Simulation summary

Formula & Space group & Case & Method & Remark & Result \\
\hline
HfO2 & Pca21 & interstitial P & r²SCAN with HSE06 band edges & - & zero-phonon line for hole capture in charge state -1 3.30 eV; reorganisation energy λ for hole capture by a centre of charge -1 1.37 eV; peak emission energy E$_{em}$ for hole capture at charge -1 (if radiative) 1.93 eV; full width at half maximum of the emission band at 300 K for hole capture at charge -1 0.69 eV \\
Cd3 Ge3 S2 Se2 Te2 & Cm, no. 8 & - & DFT (PBEsol) & doubtful: differences from other cells or methods may come from unequal k-meshes, smearings or other settings & softest optical mode frequency at q = 0 (negative if unstable) -48.04 cm^-1 \\
Co1 O6 Sr2 W1 & P2$_1$/c, no. 14 & - & r²SCAN+U & - & rms displacement u$_{rms}$ of Sr along [100] at T = 298 K 0.086 angstrom; root-mean-square displacement of strontium atoms along b at 298 K 0.090 angstrom; root mean square atomic displacement (Sr, ∥ c, 298 K) 0.088 angstrom; rms displacement u$_{rms}$ of Co along [100] at T = 298 K 0.067 angstrom; root-mean-square displacement of cobalt atoms along b at 298 K 0.068 angstrom; root mean square atomic displacement (Co, ∥ c, 298 K) 0.070 angstrom \\
ordered GeSe$_{0.75}$Te$_{0.25}$ & Pm, no. 6 & -1.6% uniaxial strain along [010] & optPBE-vdW & - & V/N 26.6 Å^3/atom \\
B1 Ir2 Zn2 & P4/mbm, no. 127 & - & r2SCAN meta-GGA & metallic, and in good metals electrons carry most of the heat & Pugh's ratio B/G 2.84; longitudinal speed of sound 4.92 km s⁻¹; transverse wave speed c$_T$ 2.41 km s⁻¹; Debye-averaged speed of sound 2.71 km s⁻¹; Debye temperature 340 K; glass limit of κ$_{lat}$ 0.97 W m-1 K-1 \\
K2 S2 Se1 Th1 & C2/m, no. 12 & missing S atom, in the growth that favours it most & r²SCAN+rVV10 with HSE06 band edges & further charges may be stable & defect formation energy E^f for a mid-gap Fermi level 0.31 eV \\
Au8Si & I4/mmm & - & r2SCAN meta-GGA & - & Au 5d PDOS at E$_F$ (states/eV/Au atom) 0.10; Si 3p PDOS at E$_F$ (states/eV/Si atom) 0.60 \\
Au(110)/KYS$_2$(10-14) interface & - & - & r²SCAN+rVV10 & - & minimum interfacial distance 2.45 angstrom; interface dipole 1.79 eV \\
Cu1 Mg2 O3 & Immm, no. 71 & - & r2SCAN meta-GGA & - & mean combined spin moment of each Cu atom and the polarization it induces 0.75 μ_B \\
melt-quenched amorphous yttrium-oxygen (40 at.% Y and 60 at.% O) & - & substitutional Bi on the Y site, mean over sites & HSE06 hybrid DFT & this method missed its lab check; a learned potential made the glass & vertical charge transition level above the VBM, charge 0 to +1 0.29 eV; vertical charge transition level below the CBM, charge 0 to +1 4.92 eV; vertical charge transition level above the VBM, charge -1 to 0 2.38 eV; vertical charge transition level below the CBM, charge -1 to 0 2.81 eV \\
Li3 N3 Nb1 Sr1 & R-3, no. 148 & - & HSE06 hybrid DFT & - & calculated energy gap 3.25 eV \\
Ti2IrCu & P4/mmm & - & r2SCAN meta-GGA & - & Ti 3d PDOS at E$_F$ (states/eV/Ti atom) 1.16; Ir 5d PDOS at E$_F$ (states/eV/Ir atom) 0.18; Cu 3d PDOS at E$_F$ (states/eV/Cu atom) 0.27 \\
Al2B24C & Pnn2 & - & HSE06 hybrid DFT & - & calculated energy gap 0.00 eV \\
Ag3 Ba1 Mg9 & C2/m, no. 12 & - & r2SCAN meta-GGA & - & elastic constant C$_{11}$ 92.1 GPa; elastic constant C$_{12}$ 19.7 GPa; elastic constant C$_{13}$ 25.5 GPa; elastic constant C$_{22}$ 67.5 GPa; elastic constant C$_{23}$ 36.8 GPa; elastic constant C$_{33}$ 69.3 GPa \\
Cu1 Fe3 & I4/mmm, no. 139 & - & r²SCAN+SOC & - & calculated energy gap 0.00 eV \\
Al3 C3 Sc1 & P6$_3$/mmc, no. 194 & - & HSE06 hybrid DFT & - & net magnetization 0.00 μB per atom \\
Co3 Cu1 Sc2(01-12) surface & R-3m, no. 166 & - & r2SCAN meta-GGA & - & electron work function 3.63 eV \\
ordered Sr$_{3.5}$Ca$_{0.5}$PtO$_6$(10-11) surface & R32, no. 155 & Sr termination above O, from the bulk band edges & HSE06 hybrid DFT & - & E$_{vac}$ − E$_{VBM}$ 4.66 eV \\
melt-quenched amorphous TaBiO$_x$ (Ta:Bi = 78:22) & - & - & r²SCAN+rVV10 & a learned potential made the glass & mass density 7.891 g/cm^3; modulus of elasticity in tension 82.440 GPa; average coordination number of the cations 5.667; mean nearest-neighbour bond distance 2.038 angstrom; ΔE$_f$ -2.753 eV per atom \\
Bi1 Cs1 Cu1 Te3 & P2$_1$/m, no. 11 & - & r²SCAN+rVV10 & - & zz component of the Cs electric-field-gradient tensor in its principal axis system -5.84 ×10²¹ V/m²; EFG asymmetry parameter η at the Cs site 0.83; Cs NQCC (absolute value) 0.484 MHz; highest Cs NQR frequency 0.096 MHz; zz component of the Bi electric-field-gradient tensor in its principal axis system 4.24 ×10²¹ V/m²; EFG asymmetry parameter η at the Bi site 0.30 \\
Sn1 Te1 & P4$_2$/mmc, no. 131 & - & HSE06 hybrid DFT & doubtful & avg. Fermi velocity v$_F$ 6.347 10⁵ m/s \\
Ag1 As1 Ba1 & P6$_3$/mmc, no. 194 & substitutional C on the As site, in the growth that favours it most & r²SCAN+rVV10 with HSE06 band edges & - & defect formation energy E^f for a mid-gap Fermi level 3.30 eV \\
hexagonal La$_2$O$_3$ & P-3m1, no. 164 & Li interstitial, in the growth that favours it most & r²SCAN with HSE06 band edges & further charges may be stable & defect formation energy E^f for a mid-gap Fermi level -0.08 eV \\
Cs1 F6 Hg1 Na1 & P312, no. 149 & - & r2SCAN meta-GGA & - & closest Hg–F contact distance 2.08 angstrom; closest Na–F contact distance 2.30 angstrom; closest Cs–F contact distance 2.98 angstrom \\
Ag1 Rh1 Ti4 & P4/mmm, no. 123 & - & DFT (PBEsol) & - & calculated energy gap 0.00 eV \\
P4 Pb3 & P-43m, no. 215 & - & PET-OMat-S (machine-learned potential) & - & V/N 28.2 Å^3/atom \\
Hf2 Rh1 V3 & R-3m, no. 166 & - & r2SCAN meta-GGA & - & ρ × λ (worst axis) 24.4 ×10⁻¹⁶ Ω m² \\
SrNb2O6 & P21/c & Nb and Sr on each other's sites, charge: 0 & r2SCAN meta-GGA & - & energy required to interchange two atoms on nearby lattice sites 4.48 eV \\
Cu1 Na1 O4 P1 & P2$_1$/c, no. 14 & - & r²SCAN+U & - & Curie–Weiss temperature -25 K \\
KLiN2H4S2O6 & P21 & - & r2SCAN meta-GGA & - & hull distance 74 meV atom⁻¹; atomisation energy per atom 4.01 eV per atom; ρ 2.12 g/cm^3 \\
Hf4 Ir3 Mn1 & I4/mmm, no. 139 & - & r2SCAN meta-GGA & - & plasma frequency ω$_p$ 3.95 eV; root-mean-square Fermi velocity 4.80 ×10⁵ m/s; ρ$_{0λ}$ product 15.7 ×10⁻¹⁶ Ω m²; lowest Drude plasma frequency 3.60 eV; maximum plasma frequency 4.57 eV; resistivity–mean free path product along the best axis 11.2 ×10⁻¹⁶ Ω m² \\
B2 W3 & P4/mbm, no. 127 & - & r2SCAN meta-GGA & - & rigidity modulus 196 GPa; modulus of elasticity in tension 495 GPa \\